1. Sc2Ge2O7 (space group Fd-3m): the RPA on formation and cohesion (on r2SCAN's orbitals) RPA formation energy -2.82 eV atom⁻¹, cohesive energy in the random-phase approximation 5.80 eV atom⁻¹
2. TiSnO4 (space group Cmmm): the RPA on formation and cohesion (on r2SCAN's orbitals) (remark: from hcp Ti and white Sn) RPA formation energy -2.55 eV atom⁻¹